Computed values

When the amorphous Sn0.8Dy0.2O1.9/GaN interface is calculated with r²SCAN with hybrid band edges (remark: a learned potential made the glass; this method failed a lab check: barrier for electrons; 4f levels left out), the electron barrier is -0.845 eV.
When AgBaO3Y in #11 (at 300 K) is calculated with r²SCAN, the frequency below which heat is carried in 100 nm grains (50%) is 59 cm-1 and the frequency below which heat is carried in 100 nm grains (90%) is 214 cm-1.
We ran r²SCAN+rVV10 shifted to the HSE06 gap on C12H2AgBr2N4 in #2 and found that its refractive index at long wavelengths is 2.93, its electronic permittivity is 8.56, its refractive index at 589 nm is 1.73, its birefringence at long wavelengths is 1.201, its birefringence at 589 nm is 1.694 and its onset of direct absorption at 1 per μm is 0.66 eV.
When O2Se2SnSr2 in #12 is calculated with r²SCAN, the nearest neighbours (Sn–O) is 1.99 Å, the nearest neighbours (Sr–O) is 2.43 Å and the nearest neighbours (Sn–Se) is 2.78 Å.
When Ge3SeTe2 in #156 (-1.2% biaxial strain in the (0001) plane) is calculated with LDA, the volume is 24.1 Å³ per atom.
When ClCsO2 in #63 is calculated with r²SCAN, the elastic constant (C44) is 8.0 GPa, the elastic constant (C55) is 5.2 GPa and the elastic constant (C66) is 8.5 GPa.
When AlNO4 in #63 is calculated with r²SCAN+rVV10, the theoretical least direct gap is 3.72 eV.
We ran r²SCAN on a random alloy of Sc0.233Mg0.767Se in Fm-3m and found that its mean nearest neighbour distances (Sc–Se) is 2.77 Å and its mean nearest neighbour distances (Mg–Se) is 2.73 Å.